Computed values

1. Ca₃O₄Sr (R3̄m, #166): DFT-r2SCAN shear modulus of elasticity 74 GPa, Young's modulus of elasticity 182 GPa
2. As₃Ca₂Cu₄Ge (P4̄m2, #115): DFT-r2SCAN shear modulus of elasticity 32.5 GPa, Young's modulus of elasticity 86.8 GPa, ν 0.34, density ρ 6.02 g/cm3, bulk modulus B 87.7 GPa, A^U 0.19
3. C₁₂H₁₄BrCuN₂ (P1̄, #2): r2SCAN+rVV10 shear modulus of elasticity 4.9 GPa, Young's modulus of elasticity 13.2 GPa, ν 0.34, density ρ 1.87 g/cm3, bulk modulus B 11.5 GPa, A^U 5.6
4. Fe₂GaSi (Pm3̄m, #221): DFT-r2SCAN shear modulus of elasticity 126 GPa, Young's modulus of elasticity 320 GPa, ν 0.28, density ρ 8.00 g/cm3, bulk modulus B 237 GPa, A^U 0.14
5. CrO₈P₂Sn (P2₁/m, #11): r2SCAN+U shear modulus of elasticity 35.7 GPa, Young's modulus of elasticity 83.7 GPa, ν 0.17, density ρ 4.04 g/cm3, bulk modulus B 41.8 GPa, A^U 1.5
6. Mg2Au2Ga3 (C2/m): DFT-r2SCAN shear modulus of elasticity 25.0 GPa, Young's modulus of elasticity 68.1 GPa, ν 0.36, density ρ 8.48 g/cm3, bulk modulus B 81.8 GPa, A^U 0.63
7. Ba3Mn2ZrO9 (P63/mmc): r2SCAN+U shear modulus of elasticity 85.7 GPa, Young's modulus of elasticity 215 GPa, ν 0.25, density ρ 6.27 g/cm3, bulk modulus B 144 GPa, A^U 0.07
8. orthorhombic GaO₃Pr: DFT-r2SCAN shear modulus of elasticity 89.7 GPa, Young's modulus of elasticity 231 GPa, ν 0.29, density ρ 7.34 g/cm3, bulk modulus B 180 GPa, A^U 0.18; vs measured: density = 7.399 g/cm³ (perovskite, from unit-cell volume)
9. As₂CrCuS₆ (P2₁/c, #14): r2SCAN+rVV10 shear modulus of elasticity 21 GPa, Young's modulus of elasticity 53 GPa
10. marinite CoLi₂O₈S₂: r2SCAN+U shear modulus of elasticity 30.5 GPa, Young's modulus of elasticity 77.1 GPa, ν 0.26, density ρ 2.93 g/cm3, bulk modulus B 53.6 GPa, A^U 0.22
11. C₁₁H₁₄Ag₂I₃NS₂ (P1̄, #2): r2SCAN+rVV10 shear modulus of elasticity 5.3 GPa, Young's modulus of elasticity 14.1 GPa, ν 0.32, density ρ 3.06 g/cm3, bulk modulus B 12.7 GPa, A^U 1.7
12. CsTe₅UZr (Pmma, #51): r2SCAN+rVV10 shear modulus of elasticity 14.3 GPa, Young's modulus of elasticity 36.0 GPa, ν 0.26, density ρ 6.53 g/cm3, bulk modulus B 23.6 GPa, A^U 1.1
13. lacunar spinel GaSe₈V₄ (F4̄3m, #216): DFT-r2SCAN shear modulus of elasticity 42 GPa, Young's modulus of elasticity 105 GPa
14. As₂CdRb₂Yb (P4̄m2, #115): r2SCAN+rVV10 shear modulus of elasticity 15.1 GPa, Young's modulus of elasticity 38.4 GPa, ν 0.27, density ρ 5.49 g/cm3, bulk modulus B 27.8 GPa, A^U 0.99
15. Mn₂Pt₃S₆ (R3̄m, #166): DFT-r2SCAN shear modulus of elasticity 16 GPa, Young's modulus of elasticity 42 GPa
16. Ge₈SSe₇ (P1̄, #2): r2SCAN+rVV10 shear modulus of elasticity 20.4 GPa, Young's modulus of elasticity 49.7 GPa, ν 0.22, density ρ 5.18 g/cm3, bulk modulus B 25.7 GPa, A^U 1.6
17. Ag₂Al₃Ca (P6/mmm, #191): DFT-PBEsol shear modulus of elasticity 53 GPa, Young's modulus of elasticity 130 GPa
18. OsSe₃Th₄ (P2/c, #13): r2SCAN+rVV10 shear modulus of elasticity 38 GPa, Young's modulus of elasticity 99 GPa
19. Lu4Hf3O12 (P-1): DFT-r2SCAN shear modulus of elasticity 86.7 GPa, Young's modulus of elasticity 224 GPa, ν 0.29, density ρ 9.88 g/cm3, bulk modulus B 180 GPa, A^U 0.32
20. CdMgS₄Zn₂ (I4̄2m, #121): DFT-r2SCAN shear modulus of elasticity 25.4 GPa, Young's modulus of elasticity 67.8 GPa, ν 0.33, density ρ 3.79 g/cm3, bulk modulus B 68.3 GPa, A^U 0.98
21. AuCa (Cmcm, #63): r2SCAN+rVV10 shear modulus of elasticity 21 GPa, Young's modulus of elasticity 57 GPa
22. Ga₂Te₅ (P2₁/c, #14): r2SCAN+rVV10 shear modulus of elasticity 11 GPa, Young's modulus of elasticity 29 GPa
23. CsBi5S8 (C2/m): r2SCAN+rVV10 shear modulus of elasticity 15.7 GPa, Young's modulus of elasticity 41.0 GPa, ν 0.31, density ρ 5.94 g/cm3, bulk modulus B 32.8 GPa, A^U 1.5
24. As₂CaGa₂O₇ (R32, #155): DFT-r2SCAN shear modulus of elasticity 24.3 GPa, Young's modulus of elasticity 65.4 GPa, ν 0.35, density ρ 4.02 g/cm3, bulk modulus B 67.7 GPa, A^U 2.0
25. CaGe₂O₆Zn (C2/c, #15): DFT-r2SCAN shear modulus of elasticity 41.0 GPa, Young's modulus of elasticity 105 GPa, ν 0.28, density ρ 4.32 g/cm3, bulk modulus B 77.2 GPa, A^U 1.0
26. B1 LaSe: DFT-PBEsol shear modulus of elasticity 34 GPa, Young's modulus of elasticity 90 GPa
27. B₁₈OsRe₅ScTi₁₄ (Amm2, #38): DFT-PBEsol shear modulus of elasticity 183 GPa, Young's modulus of elasticity 443 GPa
28. SiSnV₆ (Pm3̄, #200): DFT-r2SCAN shear modulus of elasticity 72.0 GPa, Young's modulus of elasticity 191 GPa, ν 0.33, density ρ 6.75 g/cm3, bulk modulus B 186 GPa, A^U 0.26
29. C₄F₆MoO₄ (P1̄, #2): r2SCAN+U+rVV10 shear modulus of elasticity 6.8 GPa, Young's modulus of elasticity 17.6 GPa, ν 0.30, density ρ 2.82 g/cm3, bulk modulus B 13.7 GPa, A^U 3.3
30. MgPd₆Ta (P4/mmm, #123): DFT-r2SCAN shear modulus of elasticity 74.9 GPa, Young's modulus of elasticity 196 GPa, ν 0.31, density ρ 11.5 g/cm3, bulk modulus B 173 GPa, A^U 0.84
31. Cu₁₁Sb₃ (Amm2, #38): DFT-r2SCAN shear modulus of elasticity 37.7 GPa, Young's modulus of elasticity 102 GPa, ν 0.36, density ρ 9.03 g/cm3, bulk modulus B 116 GPa, A^U 0.60
32. CuSb₂Sr₆ (P6̄2m, #189): r2SCAN+rVV10 shear modulus of elasticity 18.1 GPa, Young's modulus of elasticity 45.0 GPa, ν 0.24, density ρ 4.26 g/cm3, bulk modulus B 28.8 GPa, A^U 0.07